Hf4Zr6Co9AuSn2Bi8 (P-4) was studied in DFT (r2SCAN), where its G-modulus equals 69 GPa and its Young's modulus E equals 175 GPa.
Within DFT (r2SCAN), TcAl$_4$ (Cm) is found to have a G-modulus of 80.0 GPa, a Young's modulus E of 200 GPa, a ν of 0.25, a density ρ of 4.52 g/cm³, a hydrostatic bulk modulus of 134 GPa and an elastic anisotropy (universal index) of 0.30. Measurements on TcAl4 (phase not stated) find a density of 4.723 g/cm³ (X-ray).
PdAgAu (C2) was studied in DFT (r2SCAN), where its G-modulus equals 40.9 GPa, its Young's modulus E equals 112 GPa, its ν equals 0.37, its density ρ equals 13.8 g/cm³, its hydrostatic bulk modulus equals 146 GPa and its elastic anisotropy (universal index) equals 1.1.
Sr$_2$TcO$_4$ (I4/mmm) was studied in DFT (r2SCAN), where its G-modulus equals 77 GPa and its Young's modulus E equals 196 GPa.
Within r2SCAN+rVV10, Bi$_4$Te$_3$S$_3$ (R3m) is found to have a G-modulus of 20 GPa and a Young's modulus E of 49 GPa.
Within r2SCAN+rVV10, Ba$_3$PtSe$_2$ (Immm) is found to have a G-modulus of 22.5 GPa, a Young's modulus E of 57.1 GPa, a ν of 0.27, a density ρ of 6.10 g/cm³, a hydrostatic bulk modulus of 40.9 GPa and an elastic anisotropy (universal index) of 1.2.
SrPtZn (Pnma) was studied in DFT (r2SCAN), where its G-modulus equals 30.0 GPa, its Young's modulus E equals 79.1 GPa, its ν equals 0.32, its density ρ equals 8.86 g/cm³, its hydrostatic bulk modulus equals 72.5 GPa and its elastic anisotropy (universal index) equals 0.42.
Within DFT (r2SCAN), W$_2$Co$_5$Ir (Amm2) is found to have a G-modulus of 139 GPa, a Young's modulus E of 352 GPa, a ν of 0.27, a density ρ of 14.7 g/cm³, a hydrostatic bulk modulus of 254 GPa and an elastic anisotropy (universal index) of 0.17.
Within DFT (r2SCAN), Ni$_3$Pd$_{11}$Sb$_2$ (Pmmn) is found to have a G-modulus of 48 GPa and a Young's modulus E of 133 GPa.
CuZn$_2$AlTe$_4$ (I$\bar{4}$2m) was studied in DFT (r2SCAN), where its G-modulus equals 26 GPa and its Young's modulus E equals 67 GPa.
Ti$_6$Co$_5$ (Cmmm) was studied in DFT (r2SCAN), where its G-modulus equals 69 GPa and its Young's modulus E equals 179 GPa.
Within r2SCAN+rVV10, NbVTe$_2$ (P2/c) is found to have a G-modulus of 31 GPa and a Young's modulus E of 82 GPa.
Within DFT (r2SCAN), Fe$_2$NbIn (P4/mmm) is found to have a G-modulus of 72.7 GPa, a Young's modulus E of 185 GPa, a ν of 0.27, a density ρ of 8.63 g/cm³, a hydrostatic bulk modulus of 134 GPa and an elastic anisotropy (universal index) of 1.1.
Within DFT (r2SCAN), Ti$_5$Co$_2$Zn$_4$ (Pbam) is found to have a G-modulus of 75 GPa and a Young's modulus E of 189 GPa.
V$_4$ZnC$_2$S (P$\bar{6}$m2) was studied in DFT (r2SCAN), where its G-modulus equals 120 GPa, its Young's modulus E equals 295 GPa, its ν equals 0.23, its density ρ equals 5.86 g/cm³, its hydrostatic bulk modulus equals 180 GPa and its elastic anisotropy (universal index) equals 0.18.
Within r2SCAN+rVV10, InMo3Se3 (P63/m) is found to have a G-modulus of 25 GPa and a Young's modulus E of 63 GPa.